Formula; Space group; Case; Method; Remark; Result
Ba2NBr; R-3m, rhombohedral; -; r2SCAN+rVV10; -; "elastic stiffness constant C11 66.5 GPa; elastic stiffness constant C12 30.6 GPa; elastic stiffness constant C13 31.4 GPa; elastic stiffness constant C33 84.0 GPa; elastic stiffness constant C44 25.1 GPa; elastic stiffness constant C14 9.0 GPa"
TaAlBa2O6; Fm-3m, cubic; P = 4 GPa; r2SCAN+D3(BJ)-ATM; -; "min. optical phonon freq. at Γ (imag. as negative) 147.1 cm^-1; mean clamped-ion dielectric constant 4.330; mean long-wavelength refractive index 2.081; birefringence Δn (ne − no) 0.000"
MoTa2HfC3(11-20) slab; R3m, rhombohedral; film thickness 6.2 Å; HSE06; -; electron work function 3.7 eV
TbNaP4O12; P2_1/c, monoclinic; -; HSE06; 4f levels left out; computed band gap Eg 7.7 eV